r2SCAN+rVV10 run on NaLaNiCuAs2 in P-6m2, #187, SL with (m, n) = (2, 2) finished: density of states within about 0.4 eV of the Fermi energy = 0.494 states/eV per atom
DFT-r2SCAN run on barium cobalt arsenide BaCo10As6 in Pnma, #62 finished: heat of formation = -0.22 eV/atom
DFT-r2SCAN run on Ir-Ag-Zn compound IrAgZn6 in Pmm2, #25 finished: CIE L* = 80, a* coordinate in CIELAB color space = 0.00, b* (CIELAB color) = 7, C* = 7
DFT-r2SCAN run on Li3GaSiO5 in Pna21 finished: electron effective mass along a = 0.53 m0, conduction-band effective mass along c = 0.54 m0, effective electron mass in the b direction = 0.74 m0
r2SCAN+rVV10 with HSE06 band edges run on indium gallium selenide InGa3Se4 in P6_3mc, #186, vacant Se site, Wyckoff 2b, x = 1/3, y = 2/3, z = 0.46, at the chemical potential limit most favourable to the defect (remark: further charges may be stable) finished: formation energy ΔE_f with the Fermi level at the center of the bandgap = 0.42 eV
DFT-r2SCAN run on Ir2VAl in P4/mmm finished: Fermi-level density of states g(E_F) in the presence of SOC = 0.39 per eV per atom, cohesive energy E_c including the spin-orbit interaction = 6.05 eV/atom
DFT-r2SCAN run on bixbyite In2O3 in Ia-3, C on O's site next to interstitial H (remark: the host may rearrange around C_O–H_i(+5); C_O–H_i(+5) may not be converged; the host may rearrange around C_O–H_i(+3)) finished: transition level ε(5+/3+) measured from the VBM = 0.90 eV
DFT-r2SCAN run on CoPt2 in Cmcm finished: cell volume per atom = 14.1 Å³ per atom